Computed values

Bi₃Zr₁₂Hf [Pmmm] was studied in r2SCAN meta-GGA, where its mean atoms-in-molecules (AIM) charge on Hf equals -0.42 e, its mean atoms-in-molecules (AIM) charge on Zr equals 0.42 e and its mean atoms-in-molecules (AIM) charge on Bi equals -1.53 e.
Within r2SCAN+rVV10, C₁₈H₈BrClF₂O₃ [P1̄] is found to have a mean atoms-in-molecules (AIM) charge on C of 0.24 e, a mean atoms-in-molecules (AIM) charge on H of 0.09 e, a mean atoms-in-molecules (AIM) charge on O of -1.13 e, a mean atoms-in-molecules (AIM) charge on Br of -0.08 e, a mean atoms-in-molecules (AIM) charge on Cl of -0.22 e and a mean atoms-in-molecules (AIM) charge on F of -0.67 e.
InBi₂O₆ [P321] was studied in r2SCAN meta-GGA, where its mean atoms-in-molecules (AIM) charge on Bi equals 2.45 e, its mean atoms-in-molecules (AIM) charge on In equals 1.99 e and its mean atoms-in-molecules (AIM) charge on O equals -1.15 e.
Within r2SCAN meta-GGA, Ni₈HfY₃ [R3m] is found to have a mean atoms-in-molecules (AIM) charge on Y of 1.48 e, a mean atoms-in-molecules (AIM) charge on Hf of 1.39 e and a mean atoms-in-molecules (AIM) charge on Ni of -0.73 e.
NaVO(AsO4) [P21/c] was studied in r2SCAN+U, where its mean atoms-in-molecules (AIM) charge on Na equals 0.90 e, its mean atoms-in-molecules (AIM) charge on V equals 2.23 e, its mean atoms-in-molecules (AIM) charge on As equals 2.85 e and its mean atoms-in-molecules (AIM) charge on O equals -1.19 e.
Ni₈P [I4/mmm] was studied in r2SCAN meta-GGA, where its mean atoms-in-molecules (AIM) charge on Ni equals 0.05 e and its mean atoms-in-molecules (AIM) charge on P equals -0.36 e.
C₁₆H₁₆I₂O₁₄Zn₂ [C2] was studied in r2SCAN+rVV10, where its mean atoms-in-molecules (AIM) charge on Zn equals 1.44 e, its mean atoms-in-molecules (AIM) charge on H equals 0.49 e, its mean atoms-in-molecules (AIM) charge on C equals 0.40 e, its mean atoms-in-molecules (AIM) charge on O equals -1.25 e and its mean atoms-in-molecules (AIM) charge on I equals 0.13 e.
Within r2SCAN meta-GGA, Zr₂O₉As₂ [Cmce] is found to have a mean atoms-in-molecules (AIM) charge on Zr of 2.77 e, a mean atoms-in-molecules (AIM) charge on As of 2.91 e and a mean atoms-in-molecules (AIM) charge on O of -1.26 e.
C₅H₉N₂O₈Tb [C222₁] was studied in r2SCAN+rVV10, where its mean atoms-in-molecules (AIM) charge on N equals -1.34 e, its mean atoms-in-molecules (AIM) charge on H equals 0.28 e, its mean atoms-in-molecules (AIM) charge on Tb equals 2.34 e, its mean atoms-in-molecules (AIM) charge on C equals 1.64 e and its mean atoms-in-molecules (AIM) charge on O equals -1.29 e.
Within r2SCAN+rVV10, BaIrAuSb2 [P4/nmm] is found to have a mean atoms-in-molecules (AIM) charge on Ba of 1.29 e, a mean atoms-in-molecules (AIM) charge on Ir of -1.11 e, a mean atoms-in-molecules (AIM) charge on Au of -0.61 e and a mean atoms-in-molecules (AIM) charge on Sb of 0.22 e.
Within r2SCAN+rVV10, ScCsGeS₄ [P2₁/m] is found to have a mean atoms-in-molecules (AIM) charge on Cs of 0.84 e, a mean atoms-in-molecules (AIM) charge on Sc of 1.89 e, a mean atoms-in-molecules (AIM) charge on Ge of 1.41 e and a mean atoms-in-molecules (AIM) charge on S of -1.04 e.
Ba₂OF₂ [P4₂/mcm] was studied in r2SCAN meta-GGA, where its mean atoms-in-molecules (AIM) charge on Ba equals 1.57 e, its mean atoms-in-molecules (AIM) charge on O equals -1.39 e and its mean atoms-in-molecules (AIM) charge on F equals -0.88 e.
PtNi [P1̄] was studied in r2SCAN meta-GGA, where its mean atoms-in-molecules (AIM) charge on Ni equals 0.38 e and its mean atoms-in-molecules (AIM) charge on Pt equals -0.38 e.
Within r2SCAN+rVV10, Bi₂InFr₃ [Ibam] is found to have a mean atoms-in-molecules (AIM) charge on Fr of 0.66 e, a mean atoms-in-molecules (AIM) charge on In of 0.28 e and a mean atoms-in-molecules (AIM) charge on Bi of -1.13 e.
Ba2CuGa3Sn4 [P-4m2] was studied in r2SCAN meta-GGA, where its mean atoms-in-molecules (AIM) charge on Ba equals 1.27 e, its mean atoms-in-molecules (AIM) charge on Cu equals -0.32 e, its mean atoms-in-molecules (AIM) charge on Ga equals -0.24 e and its mean atoms-in-molecules (AIM) charge on Sn equals -0.38 e.
Ga₄HfSc₃ [Pmma] was studied in r2SCAN meta-GGA, where its mean atoms-in-molecules (AIM) charge on Sc equals 1.34 e, its mean atoms-in-molecules (AIM) charge on Hf equals 0.89 e and its mean atoms-in-molecules (AIM) charge on Ga equals -1.22 e.
Within r2SCAN meta-GGA, GaZnAu₃Ag [P2₁/m] is found to have a mean atoms-in-molecules (AIM) charge on Ag of 0.02 e, a mean atoms-in-molecules (AIM) charge on Au of -0.41 e, a mean atoms-in-molecules (AIM) charge on Zn of 0.61 e and a mean atoms-in-molecules (AIM) charge on Ga of 0.61 e.
CuH₁₀P₄O₁₆ [P1̄] was studied in r2SCAN+U+rVV10, where its mean atoms-in-molecules (AIM) charge on Cu equals 1.36 e, its mean atoms-in-molecules (AIM) charge on H equals 0.67 e, its mean atoms-in-molecules (AIM) charge on P equals 3.89 e and its mean atoms-in-molecules (AIM) charge on O equals -1.48 e.
AuRb₂SbS₄ [Pbcm] was studied in r2SCAN+rVV10, where its mean atoms-in-molecules (AIM) charge on Rb equals 0.84 e, its mean atoms-in-molecules (AIM) charge on Au equals 0.06 e, its mean atoms-in-molecules (AIM) charge on Sb equals 1.62 e and its mean atoms-in-molecules (AIM) charge on S equals -0.84 e.
Within r2SCAN+rVV10, La₆TeSe₃S₂ [C2/m] is found to have a mean atoms-in-molecules (AIM) charge on La of 1.53 e, a mean atoms-in-molecules (AIM) charge on Te of -1.43 e, a mean atoms-in-molecules (AIM) charge on Se of -1.51 e and a mean atoms-in-molecules (AIM) charge on S of -1.63 e.
Within r2SCAN meta-GGA, Ga₃La₃Ge₂ [Cmcm] is found to have a mean atoms-in-molecules (AIM) charge on La of 1.38 e, a mean atoms-in-molecules (AIM) charge on Ga of -0.61 e and a mean atoms-in-molecules (AIM) charge on Ge of -1.15 e.
Pt₅Mg₂Si₃ [Cmc2₁] was studied in r2SCAN meta-GGA, where its mean atoms-in-molecules (AIM) charge on Mg equals 1.66 e, its mean atoms-in-molecules (AIM) charge on Pt equals -1.33 e and its mean atoms-in-molecules (AIM) charge on Si equals 1.11 e.
Within r2SCAN meta-GGA, PdMg₂La [Cmcm] is found to have a mean atoms-in-molecules (AIM) charge on La of 1.16 e, a mean atoms-in-molecules (AIM) charge on Mg of 0.93 e and a mean atoms-in-molecules (AIM) charge on Pd of -3.03 e.
In₂AgBa₂ [C2/m] was studied in r2SCAN meta-GGA, where its mean atoms-in-molecules (AIM) charge on Ba equals 1.15 e, its mean atoms-in-molecules (AIM) charge on Ag equals -0.74 e and its mean atoms-in-molecules (AIM) charge on In equals -0.78 e.